First-principles data

rock-salt samarium monosulfide in Fm-3m, 4f electrons treated as valence by RPBE -> longitudinal sound speed 4.04 km s⁻¹, transverse acoustic velocity 2.49 km s⁻¹, Debye temperature θ_D 274 K; vs expt.: longitudinal speed of sound 4.171 km/s (NaCl type, polycrystal), transverse speed of sound 2533 m/s (NaCl type, polycrystal), Debye temperature 269 K (NaCl type, calorimetric)
rock-salt LaN in Fm-3m by LDA -> longitudinal sound speed 5.67 km s⁻¹, transverse acoustic velocity 3.14 km s⁻¹, Debye temperature θ_D 399 K; vs expt.: Debye temperature 300 K (calorimetric)